When double perovskite NaNd2IrO6 (300 K) is calculated with r2SCAN, the lattice thermal conductivity within one 100 nm grain (a) is 2.1 W/(m K), the lattice thermal conductivity within one 100 nm grain (b) is 2.4 W/(m K) and the lattice thermal conductivity within one 100 nm grain (c) is 2.1 W/(m K). We ran r2SCAN on Sc6O5 in C2/m, no. 12 and found that its formation energy is -2.85 eV/atom. We ran r2SCAN with HSE06 band edges on a native Ag interstitial in chalcopyrite silver thioaluminate (at the allowed chemical potentials that minimize its formation energy) and found that its formation energy with Fermi level in mid gap is 1.48 eV. We ran r2SCAN on cesium hexafluoroiodate(V) (CsIF6) in R-3, no. 148 and found that its hole mass (in the ab plane) is 16 m_e and its hole mass (along c) is 20 m_e.